r²SCAN+rVV10 predicts that MnMoSe4 (space group P-6m2) has a vibrational entropy S$_{vib}$ at T = 50 K of 16.8 J/(mol K), a vibrational entropy S$_{vib}$ at T = 100 K of 58.2 J/(mol K), a vibrational entropy S$_{vib}$ at T = 200 K of 133.2 J/(mol K), a vibrational entropy S$_{vib}$ at T = 298 K of 186.6 J/(mol K), a vibrational entropy S$_{vib}$ at T = 600 K of 286.8 J/(mol K) and a vibrational entropy S$_{vib}$ at T = 1000 K of 362.4 J/(mol K). r²SCAN+U gives La2CoMnO6 (space group R-3) a vibrational entropy S$_{vib}$ at T = 50 K of 16 J/(mol K), a vibrational entropy S$_{vib}$ at T = 100 K of 57 J/(mol K), a vibrational entropy S$_{vib}$ at T = 200 K of 144 J/(mol K), a vibrational entropy S$_{vib}$ at T = 298 K of 217 J/(mol K), a vibrational entropy S$_{vib}$ at T = 600 K of 372 J/(mol K) and a vibrational entropy S$_{vib}$ at T = 1000 K of 494 J/(mol K). DFT (r2SCAN) predicts that orthorhombic Na$_2$CuScF$_7$ (space group Pnma, orthorhombic) has a vibrational entropy S$_{vib}$ at T = 50 K of 19 J/(mol K), a vibrational entropy S$_{vib}$ at T = 100 K of 74 J/(mol K), a vibrational entropy S$_{vib}$ at T = 200 K of 187 J/(mol K), a vibrational entropy S$_{vib}$ at T = 298 K of 276 J/(mol K), a vibrational entropy S$_{vib}$ at T = 600 K of 452 J/(mol K) and a vibrational entropy S$_{vib}$ at T = 1000 K of 590 J/(mol K). DFT (r2SCAN) predicts that tetragonal Ag$_2$BeGeO$_4$ (space group I$\bar{4}$, tetragonal) has a vibrational entropy S$_{vib}$ at T = 50 K of 27.2 J/(mol K), a vibrational entropy S$_{vib}$ at T = 100 K of 68.0 J/(mol K), a vibrational entropy S$_{vib}$ at T = 200 K of 136.0 J/(mol K), a vibrational entropy S$_{vib}$ at T = 298 K of 190.4 J/(mol K), a vibrational entropy S$_{vib}$ at T = 600 K of 308.0 J/(mol K) and a vibrational entropy S$_{vib}$ at T = 1000 K of 404.0 J/(mol K). DFT (r2SCAN) predicts that monoclinic HgS$_2$O$_7$ (space group P2$_1$/c, monoclinic) has a vibrational entropy S$_{vib}$ at T = 50 K of 38 J/(mol K), a vibrational entropy S$_{vib}$ at T = 100 K of 85 J/(mol K), a vibrational entropy S$_{vib}$ at T = 200 K of 159 J/(mol K), a vibrational entropy S$_{vib}$ at T = 298 K of 217 J/(mol K), a vibrational entropy S$_{vib}$ at T = 600 K of 350 J/(mol K) and a vibrational entropy S$_{vib}$ at T = 1000 K of 465 J/(mol K). DFT (r2SCAN) predicts that monoclinic LaCO (space group C2/m, monoclinic) has a vibrational entropy S$_{vib}$ at T = 50 K of 5.1 J/(mol K), a vibrational entropy S$_{vib}$ at T = 100 K of 19.5 J/(mol K), a vibrational entropy S$_{vib}$ at T = 200 K of 49.8 J/(mol K), a vibrational entropy S$_{vib}$ at T = 298 K of 72.9 J/(mol K), a vibrational entropy S$_{vib}$ at T = 600 K of 119.1 J/(mol K) and a vibrational entropy S$_{vib}$ at T = 1000 K of 155.1 J/(mol K). r²SCAN+U gives ScCrV2O6 (space group P1) a vibrational entropy S$_{vib}$ at T = 50 K of 3 J/(mol K), a vibrational entropy S$_{vib}$ at T = 100 K of 23 J/(mol K), a vibrational entropy S$_{vib}$ at T = 200 K of 88 J/(mol K), a vibrational entropy S$_{vib}$ at T = 298 K of 152 J/(mol K), a vibrational entropy S$_{vib}$ at T = 600 K of 300 J/(mol K) and a vibrational entropy S$_{vib}$ at T = 1000 K of 421 J/(mol K). DFT (r2SCAN) gives orthorhombic Sc(TeO$_3$)F (space group Pnna, orthorhombic) a vibrational entropy S$_{vib}$ at T = 50 K of 9.6 J/(mol K), a vibrational entropy S$_{vib}$ at T = 100 K of 35.4 J/(mol K), a vibrational entropy S$_{vib}$ at T = 200 K of 87.6 J/(mol K), a vibrational entropy S$_{vib}$ at T = 298 K of 130.2 J/(mol K), a vibrational entropy S$_{vib}$ at T = 600 K of 221.4 J/(mol K) and a vibrational entropy S$_{vib}$ at T = 1000 K of 294.6 J/(mol K).